First-principles data

| crystal | method | remark | hole barrier from the lower sheet into the upper [eV] |
|---|---|---|---|
| bilayer with PbI₂ on top of HfSe₃ | r2SCAN+rVV10 with HSE06 band edges | this method failed a lab check: barrier for holes | 1.11 |
| bilayer with InOBr on top of PtSeS | r2SCAN+rVV10 with HSE06 band edges | this method failed a lab check: barrier for holes | 1.21 |